Calculated properties

Formula & Symmetry & Case & Functional & Remark & Result \\
\hline
CaCu3Ga2Ru2O12 & C2/m, monoclinic & - & r2SCAN+U & - & magnitude of CQ(Ga) 20.5 MHz; maximum gallium nuclear quadrupole resonance (NQR) frequency 10.4 MHz; principal component of the electric field gradient at the ruthenium site 4.62 ×10²¹ V/m²; η of the EFG at Ru 0.20; magnitude of CQ(Ru) 51.4 MHz; maximum ruthenium nuclear quadrupole resonance (NQR) frequency 15.3 MHz \\
CaInBr3 & Cmcm, orthorhombic & p-type carriers & HSE06 with spin–orbit coupling & - & thermoelectric power at room temperature and a carrier density of 1e+18 cm⁻³ 544 μV/K; thermoelectric power at room temperature and a carrier density of 1e+19 cm⁻³ 348 μV/K; thermoelectric power at room temperature and a carrier density of 1e+20 cm⁻³ 166 μV/K \\
Y3AuSe2 & Immm, orthorhombic & - & r2SCAN+rVV10 & - & cell volume per atom 24.5 Å³ per atom \\
Ti9Ir7N2 & Pm-3m, cubic & (100)-oriented surface & r2SCAN meta-GGA & - & surface energy σ 2.32 J/m2 \\
Al0.74Si0.19Ti0.07O1.63 glass & - & - & a learned potential & - & density 2.838 g/cm^3; atomic number density 82.125 atoms/nm³; mean cation co-ordination number 4.442 \\
delafossite CuGaO2 & R-3m & O vacancy & DD-RSH-CAM & further charges may be stable & (2+/+) CTL above the VBM 0.68 eV; (2+/+) CTL below the CBM 2.50 eV; (+/0) CTL above the VBM 1.34 eV; (+/0) CTL below the CBM 1.83 eV \\
CsPaCl5 & C2/c & - & r2SCAN+rVV10 & - & cell volume per atom 32.5 Å³ per atom \\
Ca2Rh2In3 & C2/m, monoclinic & - & r2SCAN meta-GGA & - & C44 67.7 GPa; C55 34.0 GPa; C66 24.4 GPa; C15 1.5 GPa; C25 8.2 GPa; C35 18.7 GPa \\
I-42d copper indium sulfide (101) on a C2/m indium germanate (010) substrate & - & - & r2SCAN+rVV10 & - & work of interfacial separation 1.13 J/m2; minimum interfacial distance 2.10 Å; interface dipole barrier 0.410 eV \\
Dy2Tc2O7 & Fd-3m & - & r2SCAN meta-GGA & 4f levels left out & E above hull 0.0 meV/atom; density 7.90 g/cm^3; net moment of the non-4f electrons 0.00 μB per formula unit \\
HoCr6Ge6 & Amm2, orthorhombic & - & r2SCAN meta-GGA & metallic, and in good metals electrons carry most of the heat & bulk-to-shear modulus ratio 1.05; compressional wave velocity 5.12 km s⁻¹; transverse sound velocity 3.31 km s⁻¹; vm 3.64 km s⁻¹; Debye characteristic temperature 432 K; minimum phonon thermal conductivity 1.0 W/(m K) \\
Sr3Cr2NbO9 & P-3m1 & - & r2SCAN+U & - & E above hull 17 meV/atom; density 5.63 g/cm^3 \\